| Formula | Symmetry | Method | Absolute c-axis piezoelectric strain coefficient d_33 [pC/N] |
|---|---|---|---|
| potassium bromate (KBrO3) | R3m | r2SCAN, for one domain at 0 K | 44.7 |